First-principles data

- Ga2Se2Te (space group I41md, no. 109), holes: r2SCAN + SOC Seebeck coefficient S at T = 900 K and doping concentration 1e+18 cm⁻³ 678 μV/K, Seebeck coefficient S at T = 900 K and doping concentration 1e+19 cm⁻³ 480 μV/K, Seebeck coefficient S at T = 900 K and doping concentration 1e+20 cm⁻³ 292 μV/K, Seebeck coefficient S at T = 900 K and doping concentration 1e+21 cm⁻³ 140 μV/K